DFT results

Formula & Symmetry & System & Functional & Remark & Energy per atom referenced to the C2 atomic arrangement [meV atom⁻¹] \\
\hline
B5P2AsSb2 & P1 & P1 order with 67% unlike pairs & LAK & doubtful: it includes the strain energy of another functional's geometry & 0.758 \\
HfTi$_2$Si$_3$ & C2/c, No. 15 & - & LDA & doubtful: it includes the strain energy of another functional's geometry & -0.761 \\